At the r2SCAN+SOC level, ordered Hf0.5Ti0.5Rh3 [P4/mmm, No. 123] shows a volume of the unit cell of 115.9 Å³ and a number of atoms in the cell of 8.
According to BEEF-vdW, Ni7Cu2 [C2/m] has a unit-cell volume (18 atoms) of 203.3 Å³ and a volume per atom of 11.29 Å³.
At the r²SCAN level, Sn2Pd4YCa [P-6m2, No. 187] shows a volume of the conventional unit cell (8 atoms) of 163.4 Å³ and a volume per atom of 20.42 Å³.
At the HSE12+SOC level, Y2NBi [P4/nmm, No. 129] shows a unit cell volume (Z = 2) of 185.2 Å³ and a volume per atom of 23.16 Å³.
At the PBEsol level, Ni2Hf3Si3Ge [Cm, No. 8] shows a volume of the conventional unit cell of 269.0 Å³ and a number of formula units Z of 2.
According to PBE, VNb2TaN4 [R3m, No. 160] has a cell volume V (hexagonal axes, 24 atoms) of 247.8 Å³.
At the r2SCAN+rVV10 level, MnMg2I6 [P-31m, No. 162] shows a unit cell volume of 305.9 Å³, a number of atoms in the cell of 9 and a volume per atom of 33.99 Å³.
At the PET-MAD-S 1.6 (machine-learned potential) level, Au8AgIn2 [Immm] shows a unit cell volume (Z = 2) of 421.6 Å³ and a volume per atom of 19.16 Å³.